crystal, space group, method, result
ScCo2B2C, I4/mmm, r²SCAN, main component V_zz of the EFG tensor at Sc 3.27 ×10²¹ V/m²; EFG asymmetry parameter η at the Sc site 0.00; abs(C_Q) for Sc 17.4 MHz; highest-frequency Sc NQR line 3.73 MHz; main component V_zz of the EFG tensor at Co 3.11 ×10²¹ V/m²; EFG asymmetry parameter η at the Co site 0.00
Al1 Au1 V2, P4/mmm, r²SCAN, main component V_zz of the EFG tensor at V -1.24 ×10²¹ V/m²; EFG asymmetry parameter η at the V site 0.51; abs(C_Q) for V 1.56 MHz; highest-frequency V NQR line 0.326 MHz; main component V_zz of the EFG tensor at Al -1.71 ×10²¹ V/m²; EFG asymmetry parameter η at the Al site 0.00
La4RhSi3, Pmm2, r²SCAN, main component V_zz of the EFG tensor at Rh -7.34 ×10²¹ V/m²; EFG asymmetry parameter η at the Rh site 0.59
Co4MnS8, C2/m, r²SCAN, main component V_zz of the EFG tensor at Mn -1.87 ×10²¹ V/m²; EFG asymmetry parameter η at the Mn site 0.31; abs(C_Q) for Mn 14.9 MHz; highest-frequency Mn NQR line 4.40 MHz
Tl2MnBr3Cl, Immm, r2SCAN+U+rVV10, main component V_zz of the EFG tensor at Cl 9.26 ×10²¹ V/m²; EFG asymmetry parameter η at the Cl site 0.13; abs(C_Q) for Cl 18.3 MHz; highest-frequency Cl NQR line 9.17 MHz
Pa3 Rb4 Sc1 Te8, R3̄m, r2SCAN+rVV10, main component V_zz of the EFG tensor at Sc -0.53 ×10²¹ V/m²; EFG asymmetry parameter η at the Sc site 0.00; abs(C_Q) for Sc 2.83 MHz; highest-frequency Sc NQR line 0.607 MHz
In1 Ni5 Y12, Immm, r²SCAN, main component V_zz of the EFG tensor at In 2.97 ×10²¹ V/m²; EFG asymmetry parameter η at the In site 0.57; abs(C_Q) for In 55.4 MHz; highest-frequency In NQR line 8.98 MHz
Eu1 O8 Rb1 Te2, C2/c, r²SCAN, main component V_zz of the EFG tensor at Rb 1.17 ×10²¹ V/m²; EFG asymmetry parameter η at the Rb site 0.81; abs(C_Q) for Rb 3.79 MHz; highest-frequency Rb NQR line 2.09 MHz; main component V_zz of the EFG tensor at Te 13.1 ×10²¹ V/m²; EFG asymmetry parameter η at the Te site 0.88
Cu1 O12 P4 Zn1, C2/c, r2SCAN+U, main component V_zz of the EFG tensor at Cu -25.0 ×10²¹ V/m²; EFG asymmetry parameter η at the Cu site 0.07; abs(C_Q) for Cu 133 MHz; highest-frequency Cu NQR line 66.4 MHz; main component V_zz of the EFG tensor at Zn 6.96 ×10²¹ V/m²; EFG asymmetry parameter η at the Zn site 0.18
C2 Mn1 S4 Ta4, P2/m, r²SCAN, main component V_zz of the EFG tensor at Mn -2.38 ×10²¹ V/m²; EFG asymmetry parameter η at the Mn site 0.73; abs(C_Q) for Mn 19.0 MHz; highest-frequency Mn NQR line 5.25 MHz
In1 Np3 O12 Rb2, C2/m, r2SCAN+U, main component V_zz of the EFG tensor at Rb 0.64 ×10²¹ V/m²; EFG asymmetry parameter η at the Rb site 0.12; abs(C_Q) for Rb 2.08 MHz; highest-frequency Rb NQR line 1.04 MHz; main component V_zz of the EFG tensor at In 2.99 ×10²¹ V/m²; EFG asymmetry parameter η at the In site 0.61
Bi1 Nb1 Ni1 O5, P1̄, r2SCAN+U, main component V_zz of the EFG tensor at Bi -72.0 ×10²¹ V/m²; EFG asymmetry parameter η at the Bi site 0.24; abs(C_Q) for Bi 735 MHz; highest-frequency Bi NQR line 122 MHz; main component V_zz of the EFG tensor at Ni 1.45 ×10²¹ V/m²; EFG asymmetry parameter η at the Ni site 0.40
As1 P3 Te3 Y8, R3̄m, r2SCAN+rVV10, main component V_zz of the EFG tensor at Te -4.21 ×10²¹ V/m²; EFG asymmetry parameter η at the Te site 0.12
Mn1 Ni1 Pd6, P4/mmm, r²SCAN, main component V_zz of the EFG tensor at Mn -0.08 ×10²¹ V/m²; EFG asymmetry parameter η at the Mn site 0.00; abs(C_Q) for Mn 0.676 MHz; highest-frequency Mn NQR line 0.203 MHz; main component V_zz of the EFG tensor at Ni 4.80 ×10²¹ V/m²; EFG asymmetry parameter η at the Ni site 0.00
Br6 Ge1 Tl1 Y1, P312, r2SCAN+rVV10, main component V_zz of the EFG tensor at Tl -0.174 ×10²¹ V/m²; EFG asymmetry parameter η at the Tl site 0.00; main component V_zz of the EFG tensor at Y -0.021 ×10²¹ V/m²; EFG asymmetry parameter η at the Y site 0.00; main component V_zz of the EFG tensor at Ge -0.29 ×10²¹ V/m²; EFG asymmetry parameter η at the Ge site 0.00
CaY3Ir, P21/m, r²SCAN, main component V_zz of the EFG tensor at Ca -1.07 ×10²¹ V/m²; abs(C_Q) for Ca 1.05 MHz; highest-frequency Ca NQR line 0.225 MHz